Calculated properties

r²SCAN gives Mn4Se2S3 (C2/m, monoclinic) a max. atomic-sphere spin moment ms of 4.17 Bohr magnetons. rev-vdW-DF2 predicts that GeSn3S6Te2 (P3m1, trigonal) has a DOS near EF (about ±0.4 eV) of 0.352 states/eV per atom. r2SCAN with HSE06 band edges predicts that a substitutional magnesium impurity at the zirconium site (Mg_Zr) in monoclinic zirconia (P21/c, monoclinic) (under the most favorable growth conditions for the defect) (remark: further charges may be stable) has a formation energy (EF = Eg/2) of 0.51 eV. r²SCAN predicts that amorphous Ti56Co44 (remark: a learned potential made the glass) has a density (d) of 6.367 g/cm³, a mean coordination number of 12.53, an average nearest-neighbor bond length of 2.706 Å and a ΔEf of -0.138 eV atom⁻¹. Hartree-Fock predicts that Se substituting for Te (site 2 of 8) in MgCd7Te8 (R3m) (1 in 24) has a calculated largest gap near EF of 6.942 eV and a calculated energy gap between occupied and unoccupied states of 6.942 eV. HSE predicts that a substitutionally disordered alloy of CdxZn1−xGeAs2 (x = 0.125) (I-42d, tetragonal) has a gap from the valence-band maximum to the conduction-band edge at zone-boundary k = (0.5, 0.5, 0) of 1.31 eV. r²SCAN predicts that Ca2CrNi3P4 (P-4m2, tetragonal) has a magnitude of the Cr quadrupole coupling constant of 4.93 MHz and a position of the highest-frequency peak in the chromium NQR spectrum of 2.46 MHz. r2SCAN and r2SCAN+rVV10 gives SnP2S6 (R3, rhombohedral) a refractive index for light polarized perpendicular to the c axis of 2.642 and a n (E ∥ c) of 2.165. r2SCAN with spin–orbit coupling gives p-type carriers in SrBr2 (strontium bromide) (Pnma, orthorhombic) a thermopower at 900 K for a doping level of 1e+18 cm⁻³ of 793 μV K⁻¹, a thermopower at 900 K for a doping level of 1e+19 cm⁻³ of 595 μV K⁻¹, a thermopower at 900 K for a doping level of 1e+20 cm⁻³ of 397 μV K⁻¹ and a thermopower at 900 K for a doping level of 1e+21 cm⁻³ of 203 μV K⁻¹. r2SCAN+DMFT at 600 K with a fixed double counting predicts that Mg2Rh5ZnB2 (P4/mbm, tetragonal) has a proportion of states on the magnetic ions at the poorer edge of the DMFT band gap, defined as 0 if the gap is absent or set by a broad band of 0.00 %. HSE predicts that a substitutional aluminum impurity at the titanium site (Al_Ti) in non-crystalline TiO (atomic ratio Ti:O = 33.3:66.7) (site-averaged) (remark: this method failed its lab check; a learned potential made the glass) has a (0/−1) level relative to the valence band maximum of 1.00 eV and a (0/−1) level's depth below the conduction band minimum of 3.24 eV. r2SCAN+rVV10 predicts that Rb2Bi2USe6 (C2/m, monoclinic) has an absolute value of the spin moment μS at the U site (SOC included) of 1.85 Bohr magnetons. DD-r2SCANH predicts that CaAlInO4 (P21/m, monoclinic) has a calculated band-gap energy of 5.85 eV. r²SCAN predicts that MnPt2Cu (P4/mmm) has a wavelength at the reflectance minimum of 580 nm and a reflectance at the local minimum of the reflection spectrum of 56 %. r2SCAN+U shifted to the HSE06 gap gives CoMn2SiO4 (Cm, monoclinic) a real part of the refractive index at 589 nm with the electric field 4° off the a axis of 2.03, a nb(589 nm) of 2.56 and a refractive index at 589 nm approximately along c* of 2.90. r2SCAN shifted to the HSE06 gap with spin–orbit coupling predicts that AgPbBiCl6 (P-31c, trigonal) has a calculated absorption threshold measured from the band-gap energy of 0.18 eV, an absorption threshold for vertical transitions at α = 10 μm⁻¹ of 2.93 eV, a 589 nm absorption coefficient due to k-conserving transitions of 0.00 per μm and a theoretical maximum power conversion efficiency of a 0.5 μm thick solar cell from direct absorption of 8.8 %. r²SCAN gives NdYCu2O4 (P-3m1, trigonal) an average Bader volume of Nd of 16.8 Å³, an average Bader volume of Y of 13.2 Å³, an average Bader volume of Cu of 20.3 Å³ and an average Bader volume of O of 14.9 Å³. r2SCAN+rVV10 gives BaCaCdSb2 (Cmc21) a theoretical density of 5.40 g/cm³ and an energy of cohesion of 3.34 eV atom⁻¹. r²SCAN gives C on Ga's site next to C on N's site in wurtzite GaN (P63mc) (remark: the host may rearrange around C_Ga–C_N(+4); C_Ga–C_N(+4) may not be converged; the host may rearrange around C_Ga–C_N(+3)) a (+4/+3) level relative to the valence band maximum of 0.02 eV. r²SCAN predicts that Rb2SnO2 (P212121) has a conduction-band density-of-states effective mass of 1.9 m0, an effective DOS Nc (T = 300 K) of 6.4e+19 cm^-3, an energy offset of the second conduction band from the first of 0.00 eV, a hole eff. mass of 2.0 m0, a mdh* of 1.8 m0 and an effective density of states at the valence band edge at 300 K of 6.3e+19 cm^-3. r2SCAN+rVV10 gives Ga2Te5 (digallium pentatelluride) (C2/m, monoclinic) (for T = 600 K) a lattice thermal conductivity along the a axis within a single 100 nm grain of 0.30 W/m-K, a phonon thermal conductivity in the b direction inside one 100 nm grain of 2.3 W/m-K and a single-grain lattice thermal conductivity κl (c axis, 100 nm grain) of 0.43 W/m-K. PET-MAD-S 1.6+D3(BJ) (machine-learned potential) gives orthorhombic cadmium stannate (+2.25% [001] uniaxial strain) a strain-induced change in total energy of 4.003 meV per atom and a uniaxial stress (tension positive) of 4.506 GPa. GGA-PBEsol gives ScInW2O8 (P-3m1) an elastic stiffness coefficient c33 of 37.29 GPa, an elastic stiffness coefficient c44 of 12.40 GPa, a Hill-averaged Poisson ratio of 0.297, a longitudinal sound speed in the polycrystalline material of 3.440 km s⁻¹, a polycrystalline shear wave velocity of 1.847 km s⁻¹ and an elastic Debye temperature θD of 235.2 K. r²SCAN gives PrNpO4 (R-3m, rhombohedral) a heat of formation of -3.54 eV atom⁻¹.